Formula	Space group	Method	Cell volume V (24 atoms) [Å³]
VWS4	C2/m, No. 12	r2SCAN+D3(BJ)-ATM	425.2